r2SCAN+U run on betaII-FeLi₂SiO₄(010) slab, terminated by 2 Li, with 2 O beneath finished: local moment on the iron atoms nearest the surface = 3.30 μ_B
WC run on Cd₂SiO₄ (I4/mmm), constrained to the Sr₂SiO₄ lattice (remark: without LO-TO splitting) finished: ω_max(Γ) = 603 cm⁻¹